compound; space group; functional; result
wurtzite AlAs; -; r²SCAN+rVV10; "conventional cell volume (4 atoms) 90.92 Å³; volume per atom 22.73 Å³"
tetragonal MoPt; P4/mmm, #123; DFT-PBEsol; "unit cell volume 29.81 Å³; number of atoms in the cell 2"